DFT results

glassy Hf0.7Y0.3O0.925N0.617 was studied in r2SCAN+rVV10 (remark: a learned potential made the glass), where its average Born dynamical charge of hafnium equals 4.64 e, its average Born dynamical charge of nitrogen equals -3.19 e, its average Born dynamical charge of oxygen equals -2.65 e and its average Born dynamical charge of yttrium equals 3.90 e.
glassy Ge16Se84 was studied in r2SCAN+rVV10 (remark: a learned potential made the glass), where its average Born dynamical charge of germanium equals 2.33 e and its average Born dynamical charge of selenium equals -0.44 e.
Within r2SCAN+rVV10, glassy 70La2O3·30Ta2O5 (remark: a learned potential made the glass) is found to have an average Born dynamical charge of lanthanum of 4.20 e, an average Born dynamical charge of oxygen of -2.55 e and an average Born dynamical charge of tantalum of 5.52 e.
Within r2SCAN+rVV10, glassy Hf0.54Al0.23Sr0.23O0.662N0.662 (remark: a learned potential made the glass) is found to have an average Born dynamical charge of aluminum of 2.73 e, an average Born dynamical charge of hafnium of 4.24 e, an average Born dynamical charge of nitrogen of -2.92 e, an average Born dynamical charge of oxygen of -2.39 e and an average Born dynamical charge of strontium of 2.62 e.
Within r2SCAN+rVV10, glassy 22.7Y2O3·43.8HfO2·19.5Al2O3·14.1La2O3 (remark: a learned potential made the glass) is found to have an average Born dynamical charge of aluminum of 2.74 e, an average Born dynamical charge of hafnium of 4.73 e, an average Born dynamical charge of lanthanum of 4.13 e, an average Born dynamical charge of oxygen of -2.34 e and an average Born dynamical charge of yttrium of 3.75 e.
Within r2SCAN+rVV10, glassy Al0.55Si0.45O1.574N0.1 (remark: a learned potential made the glass) is found to have an average Born dynamical charge of aluminum of 2.74 e, an average Born dynamical charge of nitrogen of -1.99 e, an average Born dynamical charge of oxygen of -1.73 e and an average Born dynamical charge of silicon of 3.16 e.
Within r2SCAN+rVV10, glassy 40.8B2O3·25.4GeO2·25.4SiO2·8.5ZnO (remark: a learned potential made the glass; the cells have voids) is found to have an average Born dynamical charge of boron of 2.21 e, an average Born dynamical charge of germanium of 3.22 e, an average Born dynamical charge of oxygen of -1.56 e, an average Born dynamical charge of silicon of 3.25 e and an average Born dynamical charge of zinc of 1.89 e.
glassy 43.9Ta2O5·56.1GeO2 was studied in r2SCAN+rVV10 (remark: a learned potential made the glass), where its average Born dynamical charge of germanium equals 3.82 e, its average Born dynamical charge of oxygen equals -2.21 e and its average Born dynamical charge of tantalum equals 5.94 e.